{"formula": "Al4SeS5", "sg": "Cm", "xc": "r²SCAN+D3(BJ)", "volume of the conventional unit cell [Å³]": 400.5, "number of formula units Z": 2}
{"formula": "FeNi4Li3O8", "sg": "P-1", "xc": "r²SCAN+U", "unit cell volume (16 atoms) [Å³]": 140.5, "volume per atom [Å³]": 8.780}
{"formula": "Bi2Tl2Mn", "sg": "Ibam", "xc": "r2SCAN meta-GGA", "volume of the conventional unit cell (20 atoms) [Å³]": 593.4}
{"formula": "ordered Ge0.125Si0.875C", "sg": "R3m", "xc": "MACE-MPA-0 (machine-learned potential)", "unit cell volume (hexagonal axes, 48 atoms) [Å³]": 516.3, "volume per atom [Å³]": 10.76}
{"formula": "Yb7K2", "sg": "P-3m1", "xc": "r²SCAN+rVV10", "volume of the unit cell [Å³]": 357.3, "number of formula units Z": 1}
{"formula": "FeMnBa2O6", "sg": "Amm2", "xc": "r²SCAN+U", "volume of the unit cell [Å³]": 522.0, "number of atoms in the cell": 40}
{"formula": "Zn2Cd3SeS3Te", "sg": "Cm", "xc": "DFT (PBEsol)", "cell volume V [Å³]": 490.2, "number of atoms in the cell": 20, "volume per atom [Å³]": 24.51}
{"formula": "In3La9N2", "sg": "P-3m1", "xc": "r2SCAN meta-GGA", "volume of the unit cell (Z = 1) [Å³]": 405.9, "volume per atom [Å³]": 28.99}
{"formula": "Pt2Mn3Re3", "sg": "Amm2", "xc": "DFT (PBEsol)", "unit-cell volume [Å³]": 211.3, "number of atoms in the cell": 16}
{"formula": "InBiNa2Se4", "sg": "P2/m", "xc": "r2SCAN meta-GGA", "unit cell volume [Å³]": 204.6, "number of atoms in the cell": 8, "volume per atom [Å³]": 25.58}
{"formula": "Mg2OsH6", "sg": "Fm-3m", "xc": "r2SCAN meta-GGA", "conventional cell volume [Å³]": 293.4, "number of atoms in the cell": 36}
{"formula": "PdPtSi2", "sg": "Pmn2_1", "xc": "SevenNet-0 (machine-learned potential)", "unit cell volume [Å³]": 121.9, "number of formula units Z": 2, "volume per atom [Å³]": 15.24}
{"formula": "BaCu2PBr", "sg": "I4mm", "xc": "DFT (PBE)", "cell volume V (10 atoms) [Å³]": 248.5}
{"formula": "Ti4K3F18", "sg": "R3", "xc": "r2SCAN meta-GGA", "conventional cell volume (hexagonal axes, 75 atoms) [Å³]": 1116}
{"formula": "Cd5Zn3S8", "sg": "Cm", "xc": "Stillinger-Weber (force field)", "unit cell volume [Å³]": 730.3, "number of formula units Z": 2, "volume per atom [Å³]": 22.82}
{"formula": "VSbO5", "sg": "Cmcm", "xc": "r2SCAN meta-GGA", "unit cell volume (28 atoms) [Å³]": 451.4}
{"formula": "RbCl2", "sg": "C2/m", "xc": "HISS", "cell volume V [Å³]": 449.1, "number of atoms in the cell": 12}
{"formula": "Ga2LaSiGe", "sg": "P3m1", "xc": "HSE06 hybrid DFT", "unit cell volume [Å³]": 111.5, "number of formula units Z": 1}
{"formula": "Ti2Ag", "sg": "I4/mmm", "xc": "DFT-LDA", "volume of the conventional unit cell [Å³]": 96.06, "number of formula units Z": 2}
{"formula": "HfMgAs2", "sg": "P3m1", "xc": "r2SCAN meta-GGA", "cell volume (Z = 1) [Å³]": 92.60}
{"formula": "Zn2Pd8As", "sg": "Immm", "xc": "DFT (PBEsol)", "unit cell volume [Å³]": 325.0, "number of atoms in the cell": 22}
{"formula": "LiSr2AuP2", "sg": "P-6m2", "xc": "r²SCAN+rVV10", "cell volume V (6 atoms) [Å³]": 135.5}
{"formula": "Co2B", "sg": "I4/mcm", "xc": "HSE06 hybrid DFT", "volume of the unit cell [Å³]": 104.1, "number of formula units Z": 4}
{"formula": "NpInBa2S6", "sg": "P2_1/c", "xc": "r2SCAN meta-GGA", "unit cell volume [Å³]": 527.6, "number of formula units Z": 2}